SiTe2 (01-11)/PbSe (100) interface, fit 2 by r2SCAN+rVV10 (remark: this method failed a lab check: work of separation) -> work of separation 0.201 J/m^2
HgBeS2 (space group No. 31) by r²SCAN -> first-neighbor distance r(Be–S) 2.08 Å, first-neighbor distance r(Hg–S) 2.51 Å
ZnIn2TiO6 (space group No. 146), nitrogen replacing oxygen (3-fold site), 1 of 24 replaced by HSE (remark: doubtful) -> calculated widest DOS gap near the Fermi level EF 2.346 eV
scheelite-type strontium chromate, chlorine replacing oxygen by r2SCAN with HSE06 band edges (remark: further charges may be stable) -> zero-phonon line (ZPL) for hole capture at q = 0 2.15 eV, Franck–Condon shift for hole capture at charge 0 0.82 eV, ⟨ħω⟩ (h⁺ capture, initial q = 0) 78 meV, HR factor S, lower limit (h⁺ capture, charge state 0) 10.5, classical hole capture barrier from the configuration coordinate diagram (initial charge 0) 0.55 eV, peak photon energy emitted if hole capture by the 0 charge state is radiative 1.34 eV